DFT results

Compound & Space group & System & Method & ω at 50% κ$_{ph}$ accumulation [1/cm] & ω at 90% κ$_{ph}$ accumulation [1/cm] \\
\hline
ZnBeSe2 & P3m1 & at 600 K & DFT-r2SCAN & 57 & 131 \\
Na2BeGeO4 & P21/c & at 300 K & DFT-r2SCAN & 65 & 186 \\
kyanite-type Al$_2$GeO$_5$ & - & 600 K & DFT-r2SCAN & 96 & 202 \\
Na5ReO6 & C2/m & at 300 K & DFT-r2SCAN & 67 & 252 \\